Calculated properties

Task: estimate the HSE06 result for B-tantalum pentoxide.
Answer: cell volume 336.3 Å³, number of atoms in the cell 28 and volume per atom 12.01 Å³

Task: estimate the SevenNet-0 (machine-learned potential) result for SnPb2GeSe2S2 [Pm, No. 6].
Answer: cell volume 220.5 Å³ and number of formula units Z 1

Task: estimate the PBE+U result for FeSbO3 [P4mm, No. 99].
Answer: cell volume 66.85 Å³ and number of atoms in the cell 5

Task: estimate the HSE06+D3(BJ) result for TlGaO2Cl2 [C2/c, No. 15].
Answer: cell volume (24 atoms) 434.7 Å³

Q: What does r2SCAN give for Ni3RhAl4 [P4/mmm, No. 123]?
A: The cell volume is 97.04 Å³ and the number of formula units Z is 1.

Task: estimate the CHGNet 0.3.0 (machine-learned potential) result for Cu3Au-type ScPt3.
Answer: cell volume (Z = 1) 65.02 Å³

Task: estimate the PBEsol result for Nb2TiVSe8 [C2/m, No. 12].
Answer: cell volume (24 atoms) 488.9 Å³

Q: What does PBEsol give for Sc3Rh2Sn [P4/mmm]?
A: The cell volume is 109.0 Å³ and the number of formula units Z is 1.

Task: estimate the PBE result for silicon carbide [Imm2, No. 44].
Answer: cell volume 91.30 Å³ and number of atoms in the cell 8

Task: estimate the PET-MAD-S 1.6 (machine-learned potential) result for Zn2Cd3SeS4 [Cm].
Answer: cell volume 470.3 Å³ and number of formula units Z 2

Task: estimate the SevenNet-0 (machine-learned potential) result for Ta3W4Ag [Pm, No. 6].
Answer: cell volume (Z = 1) 135.6 Å³ and volume per atom 16.95 Å³

Task: estimate the r2SCAN result for silicon nitride [P2/m, No. 10].
Answer: cell volume (14 atoms) 156.5 Å³

Q: What does r2SCAN+D4 give for La2Te2S [R-3m, No. 166]?
A: The cell volume (hexagonal axes) is 538.2 Å³ and the number of formula units Z is 3.

Q: What does r2SCAN give for Zr3Co8In [P3m1, No. 156]?
A: The cell volume (Z = 1) is 167.2 Å³ and the volume per atom is 13.93 Å³.

Q: What does rVV10 give for Al2SeS [P3m1, No. 156]?
A: The cell volume (8 atoms) is 191.4 Å³.

Task: estimate the r2SCAN+U result for iron(II) oxide [Pm-3n, No. 223].
Answer: cell volume 185.6 Å³ and number of atoms in the cell 12

Q: What does r2SCAN give for YTa(PO4)2(SO4) [Cc, No. 9]?
A: The cell volume is 1049 Å³ and the number of atoms in the cell is 68.

Q: What does MS-PBEl give for Ag2SnSb [Fm-3m, No. 225]?
A: The cell volume is 352.1 Å³, the number of formula units Z is 4 and the volume per atom is 22.01 Å³.

Q: What does PBEsol give for Ga4AlP3As2 [Imm2]?
A: The cell volume (20 atoms) is 423.1 Å³ and the volume per atom is 21.16 Å³.

Q: What does r2SCAN give for ZrTiMo14 [Cmmm]?
A: The cell volume (32 atoms) is 510.1 Å³.

Task: estimate the r2SCANh result for ZnMn2TiO6 [R3, No. 146].
Answer: cell volume (hexagonal axes, Z = 3) 306.4 Å³

Task: estimate the PBE result for Mg2Be3F10 [Pmm2, No. 25].
Answer: cell volume 361.5 Å³ and number of atoms in the cell 15

Task: estimate the LDA result for germanium tetrafluoride [C2/c, No. 15].
Answer: cell volume 240.1 Å³ and number of formula units Z 4

Q: What does r2SCAN give for Zn2(SeO3)(SeO4) [P1, No. 1]?
A: The cell volume (11 atoms) is 155.7 Å³ and the volume per atom is 14.15 Å³.